DFT (r2SCAN) gives Cs$_2$RbOs$_3$O$_{12}$ in No. 166 an energy above the convex hull of 30 meV atom⁻¹, a cohesive energy per atom of 4.73 eV/atom, a total density of states (TDOS) at E$_F$ of 0.12 per eV per atom, a γ$_{bare}$ of 5.0 mJ/(mol K²), a density ρ of 6.38 g/cm^3 and a formation enthalpy with spin-orbit coupling of -1.367 eV/atom.